trigonal Ti6O(10-10) on top of tetragonal Ti5Se4(100)
functional: r²SCAN+rVV10
work of separation: 2.16 J/m²
shortest distance across: 2.12 Å
contact potential: -0.162 eV

cubic GaAs(110) on top of monoclinic Ca3WO6(001), fit 4
functional: r²SCAN+rVV10
work of separation: 1.12 J/m²
shortest distance across: 1.89 Å
interface dipole: 2.15 eV

Pm-3m HoRh(110) on Ia-3 AgSbF6(110)
functional: r²SCAN+rVV10
remark: this method failed a lab check: work of separation
work of separation: 3.35 J/m²

P4/mmm NbIr(101) on R-3c Fe2O3(0001)
functional: r²SCAN+rVV10
remark: this method failed a lab check: work of separation
work of separation: 3.05 J/m²